First-principles data

Calculations on Ta3Co5B2 in P4/mbm with r2SCAN meta-GGA yield a volume of the unit cell of 230.2 Å³ and a number of atoms in the cell of 20.
With PET-OMat-S (machine-learned potential), we obtain for In3AsS3 in Cm a cell volume V of 410.9 Å³, a number of atoms in the cell of 14 and a volume per atom of 29.35 Å³.
Calculations on Zn3SSeTe in Cm with DFT (PBEsol) yield a cell volume (12 atoms) of 275.2 Å³.
Calculations on Ba5BeTa24O66 in C2 with r2SCAN meta-GGA yield a unit-cell volume (Z = 2) of 2561 Å³.
With DFT (PBEsol), we obtain for copper(I) perrhenate in I-4 a cell volume (12 atoms) of 302.9 Å³.
Calculations on Sc2FePd in P4/mmm with OFR2 yield a volume of the unit cell of 64.02 Å³, a number of atoms in the cell of 4 and a volume per atom of 16.00 Å³.
With PW91, we obtain for GaAlAsSb in P3m1 a cell volume of 108.0 Å³ and a number of formula units Z of 1.
Calculations on MgSrBaAs2 in Cmc21 with PET-OMAD-S (machine-learned potential) yield a volume of the conventional unit cell of 596.3 Å³ and a number of formula units Z of 4.
Calculations on HgCuTi2 in P4/mmm with MACE-MPA-0 (machine-learned potential) yield a cell volume V (4 atoms) of 65.82 Å³.
Calculations on In2PAs in P-4m2 with PBE+D3(BJ) yield a unit cell volume of 109.1 Å³, a number of atoms in the cell of 4 and a volume per atom of 27.27 Å³.
Calculations on RaBaPbO4 in P4/mmm with r2SCAN meta-GGA yield a volume of the conventional unit cell (Z = 2) of 255.5 Å³.
With PET-OMat-S (machine-learned potential), we obtain for Sn2PtPd in P-3m1 a unit cell volume of 83.17 Å³ and a number of formula units Z of 1.
With DFT-LDA, we obtain for YAlO3 in Pnma a conventional cell volume of 196.4 Å³, a number of formula units Z of 4 and a volume per atom of 9.818 Å³.
With EAM (force field), we obtain for CuAu5 in C2/m a unit cell volume of 194.1 Å³, a number of formula units Z of 2 and a volume per atom of 16.17 Å³.
Calculations on TiZr2Mg in P4/mmm with HSE06 hybrid DFT yield a unit cell volume (Z = 1) of 86.68 Å³.
Calculations on In2PI in P-6m2 with DFT-LDA yield a unit cell volume of 283.3 Å³ and a number of formula units Z of 2.
With r2SCAN meta-GGA, we obtain for InAlMn in Imma (remark: not the ground state) a unit cell volume (Z = 4) of 236.7 Å³.
With r2SCAN meta-GGA, we obtain for Mn2LiSbTe in P4mm a unit cell volume of 127.7 Å³, a number of formula units Z of 1 and a volume per atom of 25.54 Å³.
Calculations on SnCd6Ag in P4/mmm with PET-MAD-S 1.6 (machine-learned potential) yield a unit-cell volume (Z = 1) of 171.3 Å³.
Calculations on Ga2InP2Sb in Imm2 with HSE06 hybrid DFT yield a cell volume V of 297.0 Å³ and a number of atoms in the cell of 12.
With DFT (PBEsol), we obtain for SnMnBaSb in Cmcm a unit cell volume of 438.4 Å³, a number of atoms in the cell of 16 and a volume per atom of 27.40 Å³.
Calculations on MgAg2Cd in Fm-3m with DFT (PBE) yield a volume of the unit cell of 303.0 Å³ and a number of formula units Z of 4.
With B3LYP, we obtain for In7Zn8BeP8S8 in R3m a unit cell volume (hexagonal axes, 96 atoms) of 2225 Å³ and a volume per atom of 23.18 Å³.
Calculations on PuTl3Na3I8 in R-3m with r2SCAN+U yield a unit cell volume (hexagonal axes) of 1853 Å³, a number of formula units Z of 3 and a volume per atom of 41.17 Å³.
With r2SCAN+rVV10, we obtain for Ti3O in P-31c a cell volume (16 atoms) of 214.4 Å³.
Calculations on manganese in Im-3m with r2SCAN meta-GGA yield a volume of the conventional unit cell of 21.58 Å³ and a number of atoms in the cell of 2.
Calculations on Ga2ZnAg in Cmcm with DFT (PBEsol) yield a conventional cell volume of 277.3 Å³ and a number of formula units Z of 4.
Calculations on PtFrO2 in Cmcm with HISS yield a cell volume (16 atoms) of 413.1 Å³.
Calculations on AuSbTe2 in P3m1 with DFT (PBEsol) yield a cell volume V of 135.5 Å³ and a number of formula units Z of 1.
With DFT (PBE), we obtain for tetragonal calcium tungstate a unit cell volume (Z = 4) of 324.2 Å³.
Calculations on Ca3MgMo4O16 in C2 with PET-MAD-S 1.6 (machine-learned potential) yield a unit-cell volume of 587.9 Å³, a number of atoms in the cell of 48 and a volume per atom of 12.25 Å³.
With r2SCAN+rVV10, we obtain for Sn2GaSb in I-42d a unit cell volume of 509.6 Å³, a number of formula units Z of 4 and a volume per atom of 31.85 Å³.